Simulation summary

According to PBEsol, orthorhombic HfTi3Si4 (Pmmm, No. 47) has a volume of the unit cell of 119.3 Å³ and a number of formula units Z of 1. At the r2SCAN level, tetragonal ThAu2Al2 (I4/mmm, No. 139) shows a unit cell volume of 203.8 Å³, a number of atoms in the cell of 10 and a volume per atom of 20.38 Å³. According to HSE06, Nb5Cr (Cmmm) has a conventional cell volume (Z = 2) of 201.5 Å³. At the SOGGA level, CaMgPd6 (P4/mmm) shows a unit-cell volume of 124.7 Å³ and a number of atoms in the cell of 8. According to HSE06, trigonal MgSb2O6 (magnesium antimonate) (P-31m, No. 162) has a unit cell volume (9 atoms) of 105.1 Å³ and a volume per atom of 11.68 Å³. According to r2SCAN, orthorhombic MgHf23N12 (Pmm2, No. 25) has a volume of the conventional unit cell of 551.5 Å³ and a number of atoms in the cell of 36. At the r2SCAN level, Pd3AuSb8 (R-3) shows a unit cell volume (hexagonal axes) of 851.2 Å³ and a number of formula units Z of 3. According to r2SCAN, tetragonal ZnGa2GeAs4 (I-4, No. 82) has a conventional cell volume (Z = 2) of 362.1 Å³. At the r2SCAN level, trigonal Mn2Co3Al (P-3m1, No. 164) shows a cell volume V (6 atoms) of 68.22 Å³. At the r2SCAN level, orthorhombic Mg2ZrO4 (Pbam, No. 55) shows a cell volume of 160.4 Å³ and a number of formula units Z of 2. According to B3LYP, Ti2CS MAX phase has a cell volume V (Z = 2) of 101.4 Å³. At the r2SCAN level, monoclinic GaAlSSe2 (Cc, No. 9) shows a unit-cell volume (20 atoms) of 484.0 Å³. According to r2SCAN+rVV10, MgTlAs (P4/nmm) has a unit-cell volume (6 atoms) of 150.2 Å³. According to r2SCAN+rVV10, tetragonal NaF (sodium fluoride) (I41md, No. 109) has a unit cell volume of 95.76 Å³ and a number of formula units Z of 4. According to HSE06, In5Ga3P4As4 (Cm) has a conventional cell volume (32 atoms) of 795.0 Å³. According to HISS, tetragonal Sr2Cu2HgO2Se2 (I4/mmm, No. 139) has a unit-cell volume (Z = 2) of 337.8 Å³ and a volume per atom of 18.77 Å³. According to PBE, rock-salt lithium bromide has a cell volume V (8 atoms) of 167.3 Å³ and a volume per atom of 20.91 Å³. At the r2SCAN level, orthorhombic CaLaPt2Si4 (Amm2, No. 38) shows a unit-cell volume of 307.2 Å³ and a number of formula units Z of 2. According to HSE06, LaCo2SnSi (I4mm) has a unit cell volume of 178.9 Å³ and a number of formula units Z of 2. At the PBEsol level, tetragonal InGa4Bi5 (I-4m2, No. 119) shows a unit cell volume of 659.1 Å³ and a number of atoms in the cell of 20. According to PET-OMat-S (machine-learned potential), orthorhombic NiTiO3 (nickel titanium trioxide) (Pnma, No. 62) has a volume of the conventional unit cell (20 atoms) of 201.6 Å³ and a volume per atom of 10.08 Å³. According to r2SCAN, InSbO4 (P2/c) has a unit cell volume of 145.0 Å³, a number of formula units Z of 2 and a volume per atom of 12.08 Å³. According to GFN1-xTB (tight binding), monoclinic In2AlGaP4 (Pm, No. 6) has a unit cell volume of 190.2 Å³ and a number of atoms in the cell of 8. At the PET-MAD-S 1.6 (machine-learned potential) level, Al3BP4 (Cm) shows a unit cell volume (16 atoms) of 291.3 Å³.